{"compound": "RhPt3B2", "space_group": "Pm, monoclinic", "method": "DFT (r2SCAN)", "unit cell volume [Å³]": 76.50, "number of formula units Z": 1, "volume per atom [Å³]": 12.75}
{"compound": "BiAl3O6", "space_group": "Pm, monoclinic", "method": "DFT (PBEsol)", "unit cell volume (Z = 1) [Å³]": 141.7, "volume per atom [Å³]": 14.17}
{"compound": "Sr2GeTe2F2", "space_group": "P-4m2, tetragonal", "method": "DFT (PBEsol)", "unit cell volume [Å³]": 178.2, "number of atoms in the cell": 7}
{"compound": "ZrPtPd2", "space_group": "P4/mmm", "method": "hybrid DFT (HSE06)", "unit cell volume [Å³]": 63.82, "number of atoms in the cell": 4}
{"compound": "Ge5Sb3", "space_group": "Pm-3m", "method": "hybrid DFT (HSE06)", "unit cell volume (8 atoms) [Å³]": 183.3}
{"compound": "SnSiO3", "space_group": "R-3, rhombohedral", "method": "HSE06+D3", "unit cell volume (hexagonal axes) [Å³]": 385.5, "number of formula units Z": 6}
{"compound": "Ba7Ir4", "space_group": "I-43m, cubic", "method": "DFT (r2SCAN)", "unit cell volume [Å³]": 769.8, "number of atoms in the cell": 22, "volume per atom [Å³]": 34.99}
{"compound": "HfTiSe4", "space_group": "C2/m", "method": "rVV10", "unit cell volume [Å³]": 289.9, "number of atoms in the cell": 12, "volume per atom [Å³]": 24.16}
{"compound": "ordered Ba0.5Ca0.5Cl2", "space_group": "P2_1/c, monoclinic", "method": "r2SCAN+rVV10", "unit cell volume (24 atoms) [Å³]": 719.8}
{"compound": "BiSb3P4Se4", "space_group": "P1, triclinic", "method": "MACE-MPA-0+D3(BJ) (machine-learned potential)", "unit cell volume (Z = 1) [Å³]": 310.0}
{"compound": "zinc blende AlAs", "method": "PET-OMat-S (machine-learned potential)", "unit cell volume (Z = 4) [Å³]": 188.4, "volume per atom [Å³]": 23.56}
{"compound": "AcFeO3", "space_group": "Imma, orthorhombic", "method": "DFT (r2SCAN)", "unit cell volume (Z = 4) [Å³]": 252.4, "volume per atom [Å³]": 12.62}
{"compound": "ScZrZn2", "space_group": "Cmcm, orthorhombic", "method": "PET-OMAD-S (machine-learned potential)", "unit cell volume (Z = 4) [Å³]": 285.3, "volume per atom [Å³]": 17.83}
{"compound": "In3P2Sb", "space_group": "P3m1", "method": "PET-OMat-S (machine-learned potential)", "unit cell volume (Z = 2) [Å³]": 355.3}
{"compound": "tetragonal rutile VO2", "method": "DFT (r2SCAN)", "unit cell volume (Z = 2) [Å³]": 58.58}
{"compound": "AlI", "space_group": "P6_3/mmc, hexagonal", "method": "DFT (PBEsol)", "unit cell volume [Å³]": 127.5, "number of formula units Z": 2}